DFT results

Within r2SCAN, Nb3Mn3N (space group I41md) is found to have a total magnetic moment of 2.75 μB/formula unit.
CrVTe4 (space group P2_1/c) was studied in r2SCAN+rVV10 (remark: the magnetic order is undecided), where its net magnetic moment equals 5.24 μB per formula unit.
LiMg2Si (space group Fm-3m) was studied in r2SCAN, where its net moment per formula unit equals 0.00 μB.
Zr2CuGa3 (space group Cm) was studied in r2SCAN, where its total magnetic moment per formula unit equals 0.00 μB.